Computed values

[DFT-PBEsol] BaPt2P (I41/amd): volume of the unit cell (16 atoms) = 410.8 Å³